C10H10I2CdN6O2 [P-1] / rVV10 / cell volume (Z = 1): 386.6 Å³